crystal; space group; system; observed; theory; remark; result
Ba4FeOs2O12; R-3m; -; -; r2SCAN; -; enthalpy of formation -2.2 eV/atom
Zr2Nb3Ru; P63/mmc; -; -; r2SCAN; -; "reflectivity at 450 nm 54 %; reflectivity at 550 nm 60 %; reflectivity at 633 nm 66 %; reflectivity at 650 nm 66 %"
Al₂Ba₃O₈U; P-3m1; -; -; r2SCAN+U; -; total magnetic moment per atom 0.1 μ_B/atom
AlHS; Pnnm; -; -; r2SCAN+rVV10 shifted to the HSE06 gap; -; "photon energy hν at the 1 per micron onset of direct absorption 5.03 eV; calculated onset–gap separation (E_onset − E_gap) 0.63 eV; photon energy hν at the 10 per micron onset of direct absorption 5.63 eV; direct optical absorption coefficient α at λ = 589 nm 0.00 per μm; maximum theoretical PV efficiency for a 0.5-micrometer-thick absorber (direct absorption only) 0.0 %"
Al₂Cu₂Se₃Te; C2; -; -; r2SCAN+rVV10; -; total magnetic moment per atom 0.0 μ_B/atom
scheelite-type BaO₄W; I4₁/a; +1% biaxial strain in the (100) plane; unstrained BaO4W (tetragonal, I41/a): a = 5.613, c = 12.72 Å, density 6.35 g/cm³; HSE06; -; "c-axis lattice parameter 12.84 Å; calculated density 6.220 g/cm^3; nearest-neighbor distance averaged over all atoms 1.947 Å; shortest bond length from O to its first coordination sphere 1.783 Å; longest O bond length in the first coordination shell 1.785 Å; ε_⊥ (normal to the (100) plane) -1.021 %"
melt-quenched amorphous Al₀.₆₅Ca₀.₁₉Si₀.₁₆O₀.₇₇N₀.₄₇; -; -; -; r2SCAN+rVV10; a learned potential made the glass; "mean Born effective charge of aluminum 2.61 e; mean Born effective charge of calcium 2.41 e; mean Born effective charge of nitrogen -2.29 e; mean Born effective charge of oxygen -1.99 e; mean Born effective charge of silicon 2.95 e"
trigonal MgBr₂ (0001) deposited on rhombohedral ScCl₃ (0001); -; -; -; r2SCAN+rVV10; -; "ideal work of separation 0.200 J/m2; shortest nearest-neighbour distance across the interface 3.74 Å; interface dipole potential step ΔV 0.0767 eV"
CrV; -; (010)-oriented slab, about 10 Å thick ({110} on the underlying cubic axes); -; r2SCAN; -; electronic DOS in a window of about ±0.2 eV centered on the Fermi energy 0.923 states/eV per atom
AlGeLi₄Pt₂; P-4m2; -; -; r2SCAN; -; worst-axis resistivity scaling figure of merit ρ_0 × λ 14.0 ×10⁻¹⁶ Ω m²
CsGdSe₃Zn; Cmcm; at 300 K; -; r2SCAN+rVV10; -; "lattice thermal conductivity 1.5 W/m·K; isotopically pure κ_ph 1.5 W/m·K; lattice thermal conductivity κ_L for 100 nm grains 1.2 W/m·K; phononic thermal diffusivity 1.1 mm²/s; C_V/V 1.33 MJ/(m³ K); specific-heat-weighted anharmonic phonon linewidth in percent of frequency 2.0"
Mg₃Te₄Zn; P-43m; p-type carriers; -; r2SCAN + spin-orbit coupling; -; "Seebeck coefficient (1e+18 cm⁻³ doping, 900 K) 685 μV/K; Seebeck coefficient (1e+19 cm⁻³ doping, 900 K) 487 μV/K; Seebeck coefficient (1e+20 cm⁻³ doping, 900 K) 293 μV/K; Seebeck coefficient (1e+21 cm⁻³ doping, 900 K) 127 μV/K"